Calculated properties

Task: estimate the DFT-PBEsol result for monoclinic Cd2ZnO3 (space group Cc).
Answer: unit cell volume 347.4 Å³ and number of atoms in the cell 24

Task: estimate the AM05 result for VWSi2C4 (space group P3m1).
Answer: volume of the conventional unit cell (Z = 1) 88.30 Å³ and volume per atom 11.04 Å³

Q: What does DFT-r2SCAN give for hexagonal Zr2AlO (space group P6_3/mmc)?
A: The unit-cell volume is 128.0 Å³ and the number of formula units Z is 2.

Task: estimate the DFT-r2SCAN result for tetragonal NbAg (space group P4/mmm).
Answer: unit cell volume 34.57 Å³ and number of atoms in the cell 2